DFT results

Calculations on Ga3InAs2Sb2 (Pmm2) with PBEsol yield a unit cell volume of 216.1 Å³ and a number of formula units Z of 1.